MACE-MPA-0 (machine-learned potential) gives SrCa3Ag4 (P4/mmm) a cell volume V (8 atoms) of 217.3 Å³. MS2 gives wurtzite AlAs (P63mc) a cell volume V of 91.90 Å³ and a number of atoms in the cell of 4. PBEsol gives Cd4S3Se (Pm) a cell volume V (8 atoms) of 204.5 Å³. MACE-MPA-0 (machine-learned potential) gives Sc3CoPt2 (P4/mmm) a cell volume V of 101.9 Å³ and a number of atoms in the cell of 6.